Calculated properties

In2Ga3Al3As8 (space group P3m1) was studied in PBEsol (remark: doubtful: the gap is so narrow that the bands may be inverted), where its conduction-band effective mass equals 0.04 m₀.
When WO3 (P21/c) is measured, the static permittivity is 300. Within r2SCAN, triclinic WO3 is found to have an ε_s of 38.2.
Sc4Co2Sn5 (space group P2/m) was studied in r2SCAN, where its largest sphere-integrated spin magnetic moment equals 1.05 Bohr magnetons.
In the lab, ZrO2 (monoclinic, P21/c) shows a thermal conductivity of 7.1 W/(m K) (ceramic, 298 K, undoped). Within r2SCAN, baddeleyite (ZrO2) (-2.4% uniaxial strain along [010]) is found to have a frequency of the lowest Γ-point optical mode (negative values denote imaginary frequencies) of 87.31 1/cm, an average lattice thermal conductivity at 300 K of 10.64 W/(m K) and a lattice thermal conductivity (κ_xx + κ_yy + κ_zz)/3 at 300 K with one isotope per element of 10.75 W/(m K).
Within r²SCAN+SOC, C7H5FeNO5 (space group P21/c) is found to have an iron orbital moment m_orb for the [1 0 0.52] spin direction of 0.046 Bohr magnetons and a Fe orbital moment for magnetization along the b axis of 0.037 Bohr magnetons.
Within r2SCAN, CaHfNi2 (space group P4/mmm) is found to have an interband contribution to ε_2 at 0.5 eV of 45, an interband contribution to ε_2 at 0.75 eV of 51, an interband contribution to ε_2 at 1 eV of 41, an interband contribution to ε_2 at 1.25 eV of 21, an interband contribution to ε_2 at 1.5 eV of 13 and an interband contribution to ε_2 at 2 eV of 13.
Ba2ZnSc(BO3)3 (space group P-1) was studied in r2SCAN, where its E_hull equals 0.0 meV atom⁻¹, its energy of cohesion equals 6.30 eV/atom and its ρ equals 4.49 g/cm^3.
Within HSE06, an In vacancy paired with a Hf atom occupying an In lattice site in InGaZnO4 (space group P2/m) (an ordered alloy) (remark: the host may rearrange around Hf_In–v_In(+1); Hf_In–v_In can rearrange into a lower defect; the host may rearrange around v_In(0)) is found to have an E_b for Hf(In)• + V(In)× → (Hf(In)–V(In))• (energy released on pairing) of 0.66 eV.
Nb2Mo4IrPt (space group Pm) was studied in PBEsol, where its frequency of the lowest Γ-point optical mode (negative values denote imaginary frequencies) equals 73.68 1/cm.
Within r²SCAN+rVV10, Ba2CaLaTe4 (space group P2/m) is found to have a N(E_F) including spin-orbit coupling of 0.30 per eV per atom.
Within r2SCAN, Pd6AuAl (space group P4/mmm) is found to have a spectral reflectance R(λ) at 450 nm of 57 %, a spectral reflectance R(λ) at 550 nm of 61 %, a spectral reflectance R(λ) at 633 nm of 64 % and a spectral reflectance R(λ) at 650 nm of 65 %.
Within r²SCAN+rVV10 with HSE06 band edges, a Co atom occupying a Li lattice site in Li3TlTiS4 (space group P-43m) (remark: further charges may be stable) is found to have a zero-phonon line (ZPL) for hole capture at q = 0 of 1.88 eV, a Franck–Condon relaxation energy on hole trapping by the 0 charge state of 0.28 eV, a mean energy of the phonons coupled to hole capture by a centre of charge 0 of 43 meV, a lower limit on the Huang–Rhys factor for hole capture by a center of charge 0 of 6.5, a ΔE_b (classical, nonradiative hole capture, q = 0) of 2.26 eV and an emission peak energy for radiative hole capture in charge state 0 of 1.60 eV.